Calculated properties

Within PBEsol+DMFT, Ni4Pd3Al (space group Fmmm, No. 69) is found to have an electronic specific heat coefficient of 82.96 mJ/(mol K²).
Zr4PdAg (space group P4/mmm, No. 123) was studied in DFT-r2SCAN, where its ΔE_hull equals 0.0 meV per atom, its cohesive energy of the solid equals 5.25 eV per atom, its N(EF) equals 0.46 per eV per atom, its band-structure Sommerfeld coefficient γ_band equals 6.48 mJ/(mol K²) and its volumetric mass density equals 7.75 g/cm³.